At the DFT (r2SCAN) level, MgRhAu2 (P4/mmm) shows a Rh 4d orbital occupancy per atom of 8.7, a mean energy of the filled rhodium 4d states measured from the Fermi level of -1.57 eV, an Au 5d orbital occupancy per atom of 9.7 and a mean energy of the filled gold 5d states measured from the Fermi level of -4.58 eV. According to DFT (r2SCAN), ScMn2SiC (Cmcm) has an incompressibility of 156 GPa. According to r2SCAN+rVV10, Ti3PbO (Pm-3m) has an atomic volume of 15.2 A^3/atom. At the r2SCAN+U level, AlVSbO6 (P4_2nm) shows a m_n* parallel to the (001) plane of 3.6 m_e and a conduction-band effective mass along c of 19 m_e. According to r2SCAN + SOC, FeCo6Ni (Amm2) has an orbital moment μ_L of Ni for spins parallel to the c axis of 0.043 Bohr magnetons and an orbital moment μ_L of Ni for spins parallel to the a axis of 0.039 Bohr magnetons. According to r2SCAN+rVV10, R-3m KTbS2(0001) on Fm-3m CaF2(111) has a W_sep of 0.24 J/m², a shortest distance across the interface of 2.87 angstrom and an interfacial dipole shift of -0.46 eV. According to DFT (r2SCAN), Ca2Co3As4 (P-4m2) has an unscreened plasma frequency of 3.76 eV, a √⟨v_F²⟩ of 4.37 ×10⁵ m/s, a product of resistivity and mean free path of 16.2 ×10⁻¹⁶ Ω m², an ω_p,min of 3.47 eV, a plasma frequency along the direction where it is highest of 3.89 eV and a resistivity scaling figure of merit ρλ for the best axis of 14.6 ×10⁻¹⁶ Ω m². According to DFT (r2SCAN), RbEu(SO4)2 (C2/c) has a magnetisation μ_0M of 0.41 T.